Calculated properties

According to r²SCAN + SOC, holes in the valence band of rhombohedral MgSnO$_{3}$ (R3c, No. 161) has a highest power factor over relaxation time (300 K) of 28 ×10¹⁰ W/(m K² s), a highest power factor over relaxation time (600 K) of 41 ×10¹⁰ W/(m K² s) and a highest power factor over relaxation time (900 K) of 42 ×10¹⁰ W/(m K² s).
At the r2SCAN level, monoclinic Pr$_{2}$MgPdO$_{6}$ (P2$_{1}$/c, No. 14) (remark: 4f levels left out) shows an energy above hull of 0.0 meV/atom and a density of 6.92 g/cm³.
According to r2SCAN, BaAc2Tl3 (P4/mmm) has a mean Bader basin volume (Ba) of 31.3 Å³, a mean Bader basin volume (Ac) of 30.7 Å³ and a mean Bader basin volume (Tl) of 42.0 Å³.
At the PBE+D3 level, monoclinic As$_{2}$Te$_{3}$ shows an energy of formation of -0.01 eV per atom. When As2Te3 (C2/m) is measured, the formation enthalpy is -9 kcal/mol (298 K).
According to HSE06, trigonal Ba$_{3}$CaRe$_{2}$N$_{6}$ (P$\bar{3}$m1, No. 164) has a calculated least direct gap of 2.46 eV, a calculated band gap with spin-orbit coupling of 2.41 eV and a calculated least direct gap with spin-orbit coupling of 2.41 eV.
At the r2SCAN level, SrHfO3 (Imma) shows a field gradient Vzz (Sr) of -4.47 ×10²¹ V/m², a field gradient's asymmetry (Sr) of 0.47, a quadrupole coupling size (Sr) of 33.0 MHz, a highest NQR line (Sr) of 5.40 MHz, a field gradient Vzz (Hf) of -3.77 ×10²¹ V/m² and a field gradient's asymmetry (Hf) of 0.67.
According to r2SCAN, tetragonal NiTaO$_{4}$ (I4$_{1}$md, No. 109) has a bulk modulus of 203 GPa.
According to LDA, SiSH2 (Cm) has a lowest optical phonon at the zone centre (negative if imaginary) of 83.78 cm⁻¹.
At the r²SCAN+rVV10 level, monoclinic RuHBrCl$_{6}$ (C2, No. 5) shows a field gradient Vzz (Ru) of 14.3 ×10²¹ V/m², a field gradient's asymmetry (Ru) of 0.92, a quadrupole coupling size (Ru) of 159 MHz, a highest NQR line (Ru) of 42.7 MHz, a field gradient Vzz (H) of 0.61 ×10²¹ V/m² and a field gradient's asymmetry (H) of 0.30.
At the r2SCAN level, trigonal SrBe$_{2}$As$_{2}$ (P$\bar{3}$m1, No. 164) shows a r2SCAN gap without the coupling of 0.89 eV.
According to LDA, tetragonal NaCuHgSiS$_{4}$ (I$\bar{4}$, No. 82) has a hole mass (harmonic mean over directions) of 1.402 m_e, a shear modulus (Hill average) of 15.94 GPa, a Young's modulus (Hill average) of 44.54 GPa, an elastic constant C11 of 89.53 GPa and an elastic constant C12 of 64.59 GPa.
According to r²SCAN+U, triclinic CuNiV$_{4}$O$_{12}$ (P$\bar{1}$, No. 2) has a volume of 11.1 Å³ per atom.